rhombohedral MgZrN2 (R-3m, #166), Li_Mg, in the growth that favours it most by r²SCAN with HSE06 band edges -> defect formation energy with E_F halfway between the VBM and CBM 1.20 eV
monoclinic SrAu4Ge2 (C2/m, #12) by DFT (r2SCAN) -> ρλ product along the least favorable axis 45.3 ×10⁻¹⁶ Ω m²
orthorhombic ZrTiO4 (P21212, #18), Co_i by r²SCAN, against HSE06's band edges -> energy separation between the deepest defect level and the nearest band edge 1.34 eV
monoclinic IrSiS (P21/c, #14), v_S, in the growth that favours it most by r²SCAN with HSE06 band edges -> defect formation energy with E_F halfway between the VBM and CBM 2.93 eV
rhombohedral KNa2AcBr6 (R3, #146) by hybrid DFT (HSE06) -> calculated minimum direct band gap 5.71 eV, calculated fundamental gap including spin–orbit effects 5.54 eV, calculated lowest direct energy gap with spin–orbit effects 5.54 eV
tetragonal Pd5CuAg2 (I4/mmm, #139) by DFT (r2SCAN) -> mean imaginary part of the interband dielectric function from 800 to 2500 nm 33
FrMnCl3 (P63/mmc), Al substituting for Mn, 1 in 6 by DFT (r2SCAN) -> substitution energy E_sub 1.14 eV
C24H30S2Se4 (P-1) by r²SCAN+rVV10 shifted to the HSE06 gap -> zero-frequency electronic refractive index 2.07, electronic contribution to the dielectric constant 4.27, optical constant n at 589 nm 2.66, zero-frequency electronic birefringence Δn(0) 0.797, birefringence at 589 nm 2.042, E_onset (direct absorption, α = 1/μm) 2.15 eV
TbBi (Fm-3m), holes by r²SCAN+SOC (remark: The undoped crystal's own electrons and holes change the coefficient by 10 μV/K or more up to 10²¹ per cm³ at 300 K, up to 10²¹ at 600 K and up to 10²¹ at 900 K, and the second set's often at heavier doping and lower temperature too. Those values, of which some even have their sign reversed, hang on the overlap, and on giving electrons and holes the same relaxation time. r2SCAN can close a real gap. In the DFT code and without spin-orbit coupling, HSE06 gives these bands no gap) -> S (600 K, doping 1e+18 cm⁻³) -13 uV/K, S (600 K, doping 1e+19 cm⁻³) -13 uV/K, S (600 K, doping 1e+20 cm⁻³) -12 uV/K, S (600 K, doping 1e+21 cm⁻³) 1 uV/K
monoclinic RbTiVBr6 (C2/c, #15) by r²SCAN+U+rVV10 -> hole eff. mass (a direction) 17 m_0, b-axis hole mass m_h,b 28 m_0
tetragonal SrIn6Ga2 (P4/mmm, #123) by DFT (r2SCAN) -> average volume per atom 25.6 Å^3/atom
monoclinic C12H18IN (P21, #4) by r²SCAN+rVV10 -> main component V_zz of the EFG tensor at N -0.53 ×10²¹ V/m², asymmetry parameter η of the N EFG tensor 0.83, N quadrupolar coupling constant C_Q (absolute value) 0.261 MHz, highest-frequency N NQR line 0.250 MHz, main component V_zz of the EFG tensor at I 2.59 ×10²¹ V/m², asymmetry parameter η of the I EFG tensor 0.36